Computed values

- tetragonal Ca2MnIr4Ga3 (P-4m2, #115): DFT (r2SCAN) ΔE_f -0.60 eV per atom
- orthorhombic Y5Al2Sb2 (Cmce, #64): r²SCAN+rVV10 ΔE_f -0.88 eV per atom
- TaTiSi (Fmmm): DFT (r2SCAN) ΔE_f -0.69 eV per atom
- tetragonal Mg8TiSn7As16 (I-4, #82): HSEsol ΔE_f -0.39 eV per atom
- orthorhombic LaPdAg2 (Cmcm, #63): DFT (r2SCAN) ΔE_f -0.47 eV per atom
- CuAgP2O4 (P1): MACE-MPA-0 (machine-learned potential) ΔE_f -1.35 eV per atom
- Hf2WCu (P4/mmm): vdW-DF-C09 ΔE_f -0.04 eV per atom
- CuAl2Cl8 (P21/c): r²SCAN+U+rVV10 ΔE_f -1.46 eV per atom
- rhombohedral ZrV2CrC4 (R3m, #160): DFT-PBEsol ΔE_f -0.39 eV per atom
- monoclinic Cs3PSeS2 (Cc, #9): vdW-DF3-opt1 (remark: doubtful: it includes the strain energy of another functional's geometry) ΔE_f -1.06 eV per atom
- Ba2SbH (P4/nmm): WC ΔE_f -1.06 eV per atom
- monoclinic Ni3PtO5 (C2/m, #12): r²SCAN+U ΔE_f -0.98 eV per atom